DFT results

Compound  Space group  Theory  Result
niobium arsenide  I4₁md  HSE06  unit cell volume (Z = 4) 138.0 Å³
Ba₂CuCoN₂  Pbcm  r²SCAN  unit cell volume (Z = 8) 994.1 Å³
MgBi₂Te₄  R3̄m  r2SCAN+D3(BJ)  unit cell volume (hexagonal axes, 21 atoms) 680.4 Å³; volume per atom 32.40 Å³
pyrite-type palladium(II) fluoride  -  HSE06  unit cell volume 153.6 Å³; number of atoms in the cell 12
Ga₃AlBi₄  R3m  PBEsol  unit cell volume (hexagonal axes) 763.6 Å³; number of atoms in the cell 24
Ca₃CdCu₂O₆  P2/m  LDA  unit cell volume (12 atoms) 143.5 Å³
Sn₃Si₂  R3m  HISS  unit cell volume (hexagonal axes) 843.0 Å³; number of atoms in the cell 30
MgCdZnTe₃  Cm  r2SCAN+rVV10  unit cell volume 383.9 Å³; number of formula units Z 2; volume per atom 31.99 Å³
In₂BrCl  Amm2  r2SCAN+rVV10  unit cell volume (8 atoms) 238.4 Å³
NiRh₂Ge₃  P3̄m1  PBEsol  unit cell volume 81.38 Å³; number of atoms in the cell 6
BePb₄S₃Se₂  I4/mmm  PBEsol  unit cell volume (Z = 2) 505.7 Å³; volume per atom 25.28 Å³
lead difluoride  Fm3̄m  PET-MAD-S 1.6 (machine-learned potential)  unit cell volume 208.4 Å³; number of atoms in the cell 12